First-principles data

Within r²SCAN+D4, CH₅NO₂ (Pc) (P = 2 GPa) is found to have a V/N of 7.7 Å³/atom.
Within PBEsol, CoPt4 (I4/mmm) is found to have a site magnetic moment (max.) of 1.97 Bohr magnetons, a spontaneous magnetization of 0.00 T, a magnitude of the spin polarisation P at the Fermi energy of 0.00 % and an energetic preference for ferromagnetism over the lowest-lying alternative ordering of -5 meV per magnetic atom.
Within r²SCAN+rVV10, YKFr₂I₆ (Fm3̄m) is found to have a highest NQR transition frequency for I of 55.3 MHz.
Within r2SCAN, Mg5Au4Bi (P4/mmm) is found to have a V_zz(Bi) of -26.7 ×10²¹ V/m², a η of the EFG at Bi of 0.00, an abs(C_Q) for Bi of 273 MHz and a highest NQR transition frequency for Bi of 45.5 MHz.
InCr₈Ta₃ (P3m1) was studied in HSE06, where its calculated band gap E_g equals 0.00 eV.
Mo2Zn9Al3 (P-3m1) was studied in r2SCAN, where its G-modulus equals 60.3 GPa, its Young's modulus (Y) equals 154 GPa, its lateral contraction ratio ν equals 0.27, its density equals 6.45 g/cm³, its bulk modulus equals 113 GPa and its universal elastic anisotropy (A_U) equals 0.21.
RuSi4P4 (P1) was studied in r2SCAN (remark: signs depend on the cell's orientation), where its r41 Pockels coefficient equals 0.21 pm/V, its r63 Pockels coefficient equals 0.19 pm/V, its r21 Pockels coefficient equals 0.17 pm/V, its r53 Pockels coefficient equals -0.17 pm/V, its r52 Pockels coefficient equals 0.16 pm/V and its r42 Pockels coefficient equals 0.14 pm/V.
Within r2SCAN, Ru₅FeY₂B₂ (P4/mbm) is found to have a Ru–B nearest-neighbor distance of 2.23 Å, a Fe–Ru nearest-neighbor distance of 2.64 Å and an Y–B nearest-neighbor distance of 2.70 Å.
A neutral Ti vacancy in Ca4Ti3O10 (Pbca) (site 8c at 0.0 0.01 0.86, Ti-rich) was studied in r2SCAN, where its change in net magnetic moment equals 0.0 Bohr magnetons.
Ta₂Rb₃NCl₁₀ (I4/mmm) was studied in r²SCAN+rVV10, where its E above hull equals 0.0 meV atom⁻¹, its cohesive energy E_c equals 4.26 eV atom⁻¹, its density equals 3.65 g/cm³ and its SOC-corrected formation energy equals -1.943 eV atom⁻¹.
NpSc₂Rb₂Se₆ (C2/m) was studied in r²SCAN+rVV10, where its m_h* (∥ b) equals 3.1 m_e and its m_h* (∥ a) equals 5.1 m_e.
Within r2SCAN, Y₃La₃Ca (P1̄) is found to have a C44 of 22.0 GPa, a C55 of 16.6 GPa, a C66 of 16.3 GPa, a C14 of 4.6 GPa, a C15 of 0.5 GPa and a C16 of 0.2 GPa.
Within r2SCAN, the (110) facet of Al₁₆Pt₇Zr₆ (Fm3̄m) (outermost layer 2 Al, subsurface 2 Zr) is found to have a work function Φ of 4.19 eV.
Within r2SCAN, InAu₂RhSr₈ (P2/m) is found to have a Bader volume averaged over Sr sites of 29.8 Å^3, a Bader volume averaged over Rh sites of 62.5 Å^3, a Bader volume averaged over Au sites of 62.2 Å^3 and a Bader volume averaged over In sites of 82.9 Å^3.
Within r²SCAN+U+rVV10, CrK₃Br₆ (P2₁/c) is found to have a Bader volume averaged over K sites of 21.7 Å^3, a Bader volume averaged over Cr sites of 10.2 Å^3 and a Bader volume averaged over Br sites of 39.9 Å^3.
Within r²SCAN+D3(BJ), Al2B (P63/mmc) (remark: doubtful) is found to have a DOS near E_F (about ±0.2 eV) of 0.382 states/eV per atom.